{"formula": "Fe6Pd3PtNi4", "sg": "P1", "xc": "r²SCAN", "unit cell volume (14 atoms) [Å³]": 176.6}
{"formula": "Ti2V", "sg": "P2_1/m", "xc": "r²SCAN", "conventional cell volume (Z = 2) [Å³]": 98.34}
{"formula": "TiAl3", "sg": "P-1", "xc": "r²SCAN", "unit cell volume (Z = 1) [Å³]": 62.60}
{"formula": "AuGa2AlAs4", "sg": "I-42m", "xc": "r²SCAN", "volume of the unit cell [Å³]": 370.2, "number of formula units Z": 2, "volume per atom [Å³]": 23.14}
{"formula": "BeCd3TeS3", "sg": "R3m", "xc": "GGA-PBEsol", "remark": "doubtful: two programs disagree under PBEsol", "cell volume (hexagonal axes) [Å³]": 568.1, "number of atoms in the cell": 24}
{"formula": "antiperovskite Y3SnC", "xc": "WC", "unit-cell volume [Å³]": 113.5, "number of atoms in the cell": 5}
{"formula": "Ba2BiTaO6", "sg": "Pmm2", "xc": "MACE-MPA-0 (machine-learned potential)", "unit cell volume [Å³]": 184.9, "number of atoms in the cell": 10}
{"formula": "ZrVC2", "sg": "P4/mmm", "xc": "r²SCAN", "cell volume V [Å³]": 44.45, "number of formula units Z": 1, "volume per atom [Å³]": 11.11}
{"formula": "Pd8Ge3", "sg": "P-3", "xc": "r²SCAN", "unit cell volume [Å³]": 496.3, "number of formula units Z": 3}
{"formula": "K2PdBr2Cl2", "sg": "C2", "xc": "r²SCAN", "unit-cell volume [Å³]": 435.5, "number of formula units Z": 2, "volume per atom [Å³]": 31.11}
{"formula": "SnSi5", "sg": "I-4m2", "xc": "MACE-MPA-0 (machine-learned potential)", "unit cell volume [Å³]": 272.6, "number of atoms in the cell": 12}
{"formula": "Zn2SiO4", "sg": "I-42d", "xc": "GGA-PBEsol", "volume of the conventional unit cell [Å³]": 318.4, "number of atoms in the cell": 28, "volume per atom [Å³]": 11.37}
{"formula": "Ta3AuC2", "sg": "P-3m1", "xc": "r²SCAN", "cell volume V (Z = 6) [Å³]": 490.0}
{"formula": "YSc2AlN4", "sg": "I-4m2", "xc": "SevenNet-0+D3(BJ) (machine-learned potential)", "volume of the conventional unit cell (16 atoms) [Å³]": 185.2, "volume per atom [Å³]": 11.58}
{"formula": "TiO2", "sg": "P42/nmc", "xc": "GGA-PBE", "unit cell volume [Å³]": 61.15, "number of atoms in the cell": 6, "volume per atom [Å³]": 10.19}
{"formula": "Y2Pd2Pb", "sg": "P4/mbm", "xc": "GGA-PBEsol", "conventional cell volume [Å³]": 217.9, "number of formula units Z": 2}